First-principles data

Crystal  Symmetry  Functional  Result
monoclinic Eu$_2$(CO$_3$)$_3$  #5  r2SCAN  B/G ratio 2.09; longitudinal elastic wave velocity (v$_l$) 4.69 km s⁻¹; sound velocity v$_T$ (shear mode) 2.53 km s⁻¹; average sound velocity 2.83 km s⁻¹; Debye temperature (Θ$_D$) 347 K; κ$_{ph}$,min 0.92 W/m-K
monoclinic indium tin sulfide (In$_{10}$SnS$_{14}$)  #6  r2SCAN  electron density-of-states effective mass 0.71 mₑ; electron effective density of states (Nc) at 300 K 1.5e+19 per cm³; energy separation between the two lowest conduction bands 0.04 eV; valence-band hole effective mass 2.3 mₑ; effective hole mass for density of states calculations 2.6 mₑ; VB effective density of states at 300 K 1e+20 per cm³